Compound; Symmetry; Case; experimental value; Method; Result
orthorhombic Ir₃Ba₂; Cmce, no. 64; -; -; DFT (r2SCAN); "energy above the hull (EAH) 93 meV/atom; cohesive energy 5.34 eV/atom; total density of states (TDOS) at E_F 0.53 per eV per atom; Sommerfeld constant without mass enhancement 6.20 mJ/(mol K²); ρ 11.36 g/cm^3; energy of formation including the spin-orbit interaction -0.253 eV/atom"
tetragonal In₆PtY; P4/mmm, no. 123; -; -; DFT (r2SCAN); "energy above the hull (EAH) 148 meV/atom; cohesive energy 3.37 eV/atom; total density of states (TDOS) at E_F 0.22 per eV per atom; Sommerfeld constant without mass enhancement 4.08 mJ/(mol K²); ρ 8.21 g/cm^3; energy of formation including the spin-orbit interaction -0.349 eV/atom"
monoclinic RuSe₄; C2/m, no. 12; +1.5% (001) biaxial strain; -; PBEsol+DMFT; electronic heat capacity coefficient 3.285 mJ/(mol K²)
orthorhombic Au₃Y₂Ge; Pmm2, no. 25; -; -; DFT (r2SCAN); "energy above the hull (EAH) 55 meV/atom; cohesive energy 4.60 eV/atom; total density of states (TDOS) at E_F 0.39 per eV per atom; Sommerfeld constant without mass enhancement 5.58 mJ/(mol K²); ρ 10.98 g/cm^3; energy of formation including the spin-orbit interaction -0.892 eV/atom"
trigonal Ti₂HfTe₆; P3̄1m, no. 162; -; -; r2SCAN+rVV10; "energy above the hull (EAH) 10 meV/atom; cohesive energy 4.38 eV/atom; total density of states (TDOS) at E_F 0.37 per eV per atom; Sommerfeld constant without mass enhancement 7.74 mJ/(mol K²); ρ 6.74 g/cm^3; energy of formation including the spin-orbit interaction -0.867 eV/atom"
rhombohedral Ga₂Zn₃; R3̄m, no. 166; -; -; DFT (r2SCAN); "energy above the hull (EAH) 83 meV/atom; cohesive energy 1.94 eV/atom; total density of states (TDOS) at E_F 0.22 per eV per atom; Sommerfeld constant without mass enhancement 2.55 mJ/(mol K²); ρ 7.14 g/cm^3"
cubic Rh₇Ti₄Si₆; Im3̄m, no. 229; temperature: 300; -; self-consistent phonons (a learned potential corrected by r2SCAN, on DFT's structure as the potential relaxed it when warm); "SCPH phonon entropy S_ph(300 K) from an ML potential with an r²SCAN correction 450 J/(mol K); temperature above which the structure is dynamically stable by SCPH with a machine-learning potential corrected to r2SCAN 0.0 K; σ^A (300 K, SCPH, r2SCAN-corrected MLIP, no zero-point motion) 0.19"
tetragonal AgCu₆Pd; P4/mmm, no. 123; -; -; DFT (r2SCAN); "energy above the hull (EAH) 42 meV/atom; cohesive energy 3.80 eV/atom; total density of states (TDOS) at E_F 0.24 per eV per atom; Sommerfeld constant without mass enhancement 4.64 mJ/(mol K²); ρ 9.78 g/cm^3"
monoclinic B₄C; Cm, no. 8; -; B4C (hexagonal, R-3m): standard entropy = 27.1 J/(mol K) (298 K); r2SCAN, harmonic; "ratio of the frequencies just above and just below the lowest phonon gap in r2SCAN (1 for a gapless spectrum) 1.06; r2SCAN zero-point vibrational energy 139.6 meV/atom; r2SCAN phonon entropy S_ph(298 K) 25.5 J/(mol K)"
HfRuNiSi2; I-4m2; -; -; PBEsol+DMFT; electronic heat capacity coefficient 5.535 mJ/(mol K²)
hexagonal In₃PdSc₃Ge₂; P6̄2m, no. 189; -; -; DFT (r2SCAN); "energy above the hull (EAH) 70 meV/atom; cohesive energy 4.10 eV/atom; total density of states (TDOS) at E_F 0.49 per eV per atom; Sommerfeld constant without mass enhancement 10.53 mJ/(mol K²); ρ 6.74 g/cm^3"
rock-salt SnP; Fm-3m; -; density = 5.86 g/cm³ (NaCl type, high-pressure phase quenched to ambient, powder X-ray diffraction); DFT (r2SCAN); "energy above the hull (EAH) 56 meV/atom; cohesive energy 3.32 eV/atom; total density of states (TDOS) at E_F 0.30 per eV per atom; Sommerfeld constant without mass enhancement 1.44 mJ/(mol K²); ρ 5.81 g/cm^3; energy of formation including the spin-orbit interaction 0.010 eV/atom"
trigonal ZnFeSb₂; P3̄m1, no. 164; -; -; DFT (r2SCAN); "energy above the hull (EAH) 150 meV/atom; cohesive energy 2.73 eV/atom; total density of states (TDOS) at E_F 0.56 per eV per atom; Sommerfeld constant without mass enhancement 5.24 mJ/(mol K²); ρ 7.33 g/cm^3; energy of formation including the spin-orbit interaction 0.079 eV/atom"
rhombohedral URaAs₂; R3̄m, no. 166; -; -; r2SCAN+rVV10; "energy above the hull (EAH) 0.0 meV/atom; cohesive energy 4.60 eV/atom; total density of states (TDOS) at E_F 0.60 per eV per atom; Sommerfeld constant without mass enhancement 5.64 mJ/(mol K²); ρ 8.09 g/cm^3; energy of formation including the spin-orbit interaction -1.162 eV/atom"
monoclinic RhNiBi₂O₆; P2₁/c, no. 14; -; -; r2SCAN+U; "energy above the hull (EAH) 45 meV/atom; total density of states (TDOS) at E_F 0.24 per eV per atom; Sommerfeld constant without mass enhancement 5.7 mJ/(mol K²); ρ 9.30 g/cm^3; energy of formation including the spin-orbit interaction -1.122 eV/atom"
monoclinic CuMgCa₃; P2₁/m, no. 11; -; -; DFT (r2SCAN); "energy above the hull (EAH) 63 meV/atom; cohesive energy 2.40 eV/atom; total density of states (TDOS) at E_F 0.79 per eV per atom; Sommerfeld constant without mass enhancement 9.30 mJ/(mol K²); ρ 2.21 g/cm^3"
tetragonal InPd₅S; P4/mmm, no. 123; -; -; DFT (r2SCAN); "energy above the hull (EAH) 13 meV/atom; cohesive energy 4.11 eV/atom; total density of states (TDOS) at E_F 0.45 per eV per atom; Sommerfeld constant without mass enhancement 7.42 mJ/(mol K²); ρ 10.19 g/cm^3"
rock-salt MnN; Fm3̄m, no. 225; -; -; DFT (r2SCAN); "mass-specific heat capacity at 300 K 0.605 kJ/(kg K); electronic contribution to the heat capacity 0.4 J/(mol K)"
trigonal InCu₂AgCo₂; P3m1, no. 156; -; -; PBEsol+DMFT; electronic heat capacity coefficient 47.160 mJ/(mol K²)
hexagonal Rh₃ZrGe₂; P6₃/mmc, no. 194; -; -; DFT (r2SCAN); "energy above the hull (EAH) 0.0 meV/atom; cohesive energy 5.77 eV/atom; total density of states (TDOS) at E_F 0.29 per eV per atom; Sommerfeld constant without mass enhancement 4.14 mJ/(mol K²); ρ 9.87 g/cm^3"
WC-type NbN; P6̄m2, no. 187; -; NbN (phase not stated): standard entropy = 34.5 J/(mol K) (298 K); DFT (r2SCAN); entropy at 298.15 K 28.22 J/(mol K)
orthorhombic Ga₄ZnBa₃; Pmmn, no. 59; -; -; DFT (r2SCAN); "energy above the hull (EAH) 36 meV/atom; cohesive energy 2.83 eV/atom; total density of states (TDOS) at E_F 0.37 per eV per atom; Sommerfeld constant without mass enhancement 6.96 mJ/(mol K²); ρ 5.24 g/cm^3"
cubic Ir₂Mg₃Si; Fd3̄m, no. 227; -; -; DFT (r2SCAN); "energy above the hull (EAH) 0.0 meV/atom; cohesive energy 4.59 eV/atom; total density of states (TDOS) at E_F 0.28 per eV per atom; Sommerfeld constant without mass enhancement 4.02 mJ/(mol K²); ρ 8.30 g/cm^3; energy of formation including the spin-orbit interaction -0.570 eV/atom"
hexagonal GaFe₆Ge; P6̄m2, no. 187; -3% biaxial strain parallel to (0001), zero out-of-plane strain; -; PBEsol+DMFT; electronic heat capacity coefficient 180.00 mJ/(mol K²)